Simulation summary

crystal & symmetry & case & method & energy of occupied surface states above the valence band maximum [eV] & directionally averaged tensile surface stress [N/m] \\
\hline
KAgF4 & I4/mcm & (112) facet, terminated by F over 2 F & r2SCAN & 0.33 & -0.1 \\
GeV2O4F2 & Pnma & (010) facet, terminated by F over VO & r2SCAN+U & 0.63 & 0.5 \\
SrVO2(PO4) & P21/c & (001) surface, ending in O over Sr & r2SCAN & 0.18 & 0.8 \\
NaInO2 & R-3m & (10-11) facet, terminated by a half layer of Na over O & r2SCAN & 0.44 & 0.8 \\
WSi2O6 & C2/c & (110) facet, terminated by O over WO & r2SCAN+U & 0.19 & 2.4 \\
Rb2PbCr2O8 & R-3m & (11-20) facet, terminated by 2 O over Rb2PbCr2O4 & r2SCAN & 0.30 & -0.1 \\
BiCuSF2 & Cmcm & (100) facet, terminated by BiCuSF2 over BiCuSF2 & r2SCAN & 0.31 & 0.2 \\
scheelite-type ScVO4 & - & (112) facet, terminated by O over 2 O & r2SCAN & 0.25 & 1.2 \\